Q: What does r²SCAN+SOC give for K$_2$Cu$_2$GeS$_4$ [P2/c, #13]?
A: The electrical conductivity per relaxation time σ/τ of the undoped material in its most conductive direction at 900 K is 0.00033 ×10¹⁸ per Ω m s, the intrinsic conductivity per relaxation time σ/τ at 900 K along the second most conductive axis is 0.00029 ×10¹⁸ per Ω m s and the undoped electrical conductivity normalised by relaxation time τ (third principal axis, 900 K) is 0.00018 ×10¹⁸ per Ω m s.

Q: What does HSE06+SOC give for Ge$_3$As$_2$Te$_6$ [R3m, #160]?
A: The undoped electrical conductivity over relaxation time at 300 K is 19 ×10¹⁸ per Ω m s, the undoped electrical conductivity over relaxation time at 600 K is 23 ×10¹⁸ per Ω m s and the undoped electrical conductivity over relaxation time at 900 K is 28 ×10¹⁸ per Ω m s.

Task: estimate the r²SCAN+SOC result for Ca$_2$Pt$_3$O$_8$ (calcium platinum oxide) [R-3m, #166] (remark: The undoped crystal's own electrons and holes change the coefficient by 10 μV/K or more up to 10¹⁸ per cm³ at 900 K, and the second set's often at heavier doping and lower temperature too. Those values hang on the gap, and on giving electrons and holes the same relaxation time. r2SCAN usually makes a gap too narrow. HSE06 gives these bands a gap of 2.98 eV).
Answer: undoped electrical conductivity over relaxation time at 900 K 0.0013 ×10¹⁸ per Ω m s

Task: estimate the HSE06+SOC result for SrCuScSe$_3$ (strontium copper scandium selenide) [P2$_1$/m, #11].
Answer: electrical conductivity per relaxation time σ/τ of the undoped material in its most conductive direction at 600 K 7.4e-05 ×10¹⁸ per Ω m s, electrical conductivity per relaxation time σ/τ of the undoped material in its most conductive direction at 900 K 0.0074 ×10¹⁸ per Ω m s, intrinsic conductivity per relaxation time σ/τ at 600 K along the second most conductive axis 3.1e-05 ×10¹⁸ per Ω m s, intrinsic conductivity per relaxation time σ/τ at 900 K along the second most conductive axis 0.0031 ×10¹⁸ per Ω m s, undoped electrical conductivity normalised by relaxation time τ (third principal axis, 600 K) 3.4e-06 ×10¹⁸ per Ω m s and undoped electrical conductivity normalised by relaxation time τ (third principal axis, 900 K) 0.00032 ×10¹⁸ per Ω m s

Q: What does r²SCAN+SOC give for SrCaZnSb2 [Cmc21] (remark: The undoped crystal's own electrons and holes change the coefficient by 10 μV/K or more up to 10¹⁹ per cm³ at 600 K and up to 10¹⁹ at 900 K, and the second set's often at heavier doping and lower temperature too. Those values, of which some even have their sign reversed, hang on the gap, and on giving electrons and holes the same relaxation time. r2SCAN usually makes a gap too narrow. HSE06 gives these bands a gap of 0.42 eV)?
A: The intrinsic a-axis conductivity per unit relaxation time (σ$_a$/τ) at T = 300 K is 0.0086 ×10¹⁸ per Ω m s, the intrinsic a-axis conductivity per unit relaxation time (σ$_a$/τ) at T = 600 K is 0.34 ×10¹⁸ per Ω m s, the intrinsic a-axis conductivity per unit relaxation time (σ$_a$/τ) at T = 900 K is 1.5 ×10¹⁸ per Ω m s, the undoped conductivity σ along lattice vector b divided by scattering time τ at 300 K is 0.0028 ×10¹⁸ per Ω m s, the undoped conductivity σ along lattice vector b divided by scattering time τ at 600 K is 0.11 ×10¹⁸ per Ω m s and the undoped conductivity σ along lattice vector b divided by scattering time τ at 900 K is 0.47 ×10¹⁸ per Ω m s.

Task: estimate the r²SCAN+SOC result for GeSe [R-3m, #166] (remark: The undoped crystal's own electrons and holes change the coefficient by 10 μV/K or more up to 10¹⁹ per cm³ at 300 K, up to 10²⁰ at 600 K and up to 10²⁰ at 900 K, and the second set's often at heavier doping and lower temperature too. Those values, of which some even have their sign reversed, hang on the gap, and on giving electrons and holes the same relaxation time. r2SCAN usually makes a gap too narrow. HSE06 gives these bands a gap of 0.23 eV).
Answer: undoped electrical conductivity over relaxation time at 300 K 0.41 ×10¹⁸ per Ω m s, undoped electrical conductivity over relaxation time at 600 K 2.8 ×10¹⁸ per Ω m s and undoped electrical conductivity over relaxation time at 900 K 6.8 ×10¹⁸ per Ω m s

Task: estimate the r²SCAN+SOC result for Cu$_3$NbSeS$_3$ [R3m, #160].
Answer: undoped electrical conductivity over relaxation time at 900 K 0.00032 ×10¹⁸ per Ω m s

Q: What does r²SCAN+SOC give for Ba$_2$ZnHfS$_5$ (barium zinc hafnium sulfide) [Cmc2$_1$, #36] (remark: The undoped crystal's own electrons and holes change the coefficient by 10 μV/K or more up to 10¹⁸ per cm³ at 900 K, and the second set's often at heavier doping and lower temperature too. Those values hang on the gap, and on giving electrons and holes the same relaxation time. r2SCAN usually makes a gap too narrow. HSE06 gives these bands a gap of 1.90 eV)?
A: The undoped electrical conductivity over relaxation time at 900 K is 0.0021 ×10¹⁸ per Ω m s.